First-principles data

According to r²SCAN, orthorhombic ScHfPt in #62 has a NN Hf–Pt separation of 2.63 Å and a NN Sc–Pt separation of 2.70 Å.
At the r²SCAN level, orthorhombic YIn2 in #65 shows a NN In–In separation of 3.12 Å and a NN Y–In separation of 3.18 Å.
According to r²SCAN, monoclinic CdHF3 in #14 has a NN H–F separation of 1.02 Å and a NN Cd–F separation of 2.22 Å.
At the r²SCAN level, tetragonal Ca2Au5Ga2 in #123 shows a NN Ga–Ga separation of 2.49 Å, a NN Au–Ga separation of 2.55 Å, a NN Au–Au separation of 3.03 Å and a NN Ca–Au separation of 3.03 Å.
At the r²SCAN level, orthorhombic Sr2RhPt in #38 shows a NN Rh–Pt separation of 2.50 Å, a NN Sr–Rh separation of 3.00 Å and a NN Sr–Pt separation of 3.06 Å.
At the r2SCAN+rVV10 level, tetragonal PbSe in #139 shows a NN Pb–Se separation of 2.79 Å.
At the r²SCAN level, cubic ZrCoNiGa in #216 shows a NN Co–Ga separation of 2.63 Å, a NN Zr–Co separation of 2.63 Å and a NN Zr–Ni separation of 2.63 Å.
According to r²SCAN, orthorhombic Sc4AsO2 in #66 has a NN Sc–O separation of 2.05 Å and a NN Sc–As separation of 2.86 Å.